DFT results

We ran r2SCAN on BaTmCuS3 [Cmcm] and found that its G is 34 GPa and its elastic modulus (E) is 87 GPa.
We ran r2SCAN+rVV10 on β-lead monoxide [Pbcm] and found that its G is 14.8 GPa, its elastic modulus (E) is 38.0 GPa, its Poisson's ratio σ is 0.28, its density is 9.64 g/cc, its bulk modulus is 24.8 GPa and its A^U is 7.5. When it is measured, the density is 9.6 g/cm³ (β, orthorhombic (massicot)) and the bulk modulus is 22.7 GPa (massicot, single crystal, isothermal, single-crystal XRD compression).
We ran r2SCAN on WCrSi<sub>4</sub> [P4/mmm] and found that its G is 199 GPa, its elastic modulus (E) is 460 GPa, its Poisson's ratio σ is 0.16, its density is 7.66 g/cc, its bulk modulus is 221 GPa and its A^U is 0.13.
We ran r2SCAN on Cu<sub>2</sub>CdSiSe<sub>4</sub> [I-42m] and found that its G is 26.1 GPa, its elastic modulus (E) is 69.4 GPa, its Poisson's ratio σ is 0.33, its density is 5.41 g/cc, its bulk modulus is 67.2 GPa and its A^U is 0.86.
We ran r2SCAN on Fe<sub>3</sub>CuSb<sub>12</sub> [R-3] and found that its G is 54.9 GPa, its elastic modulus (E) is 134 GPa, its Poisson's ratio σ is 0.22, its density is 7.30 g/cc, its bulk modulus is 79.8 GPa and its A^U is 0.20.
We ran r2SCAN on RuIr<sub>11</sub> [Cmmm] and found that its G is 242 GPa and its elastic modulus (E) is 599 GPa.
We ran r2SCAN on Mg<sub>2</sub>ZrAl [P4/mmm] and found that its G is 53.1 GPa, its elastic modulus (E) is 129 GPa, its Poisson's ratio σ is 0.21, its density is 3.47 g/cc, its bulk modulus is 73.9 GPa and its A^U is 0.85.
We ran r2SCAN+rVV10 on C12H16CaK2N12O16 [C2/m] and found that its G is 8.0 GPa, its elastic modulus (E) is 22.0 GPa, its Poisson's ratio σ is 0.38, its density is 2.02 g/cc, its bulk modulus is 24.6 GPa and its A^U is 20.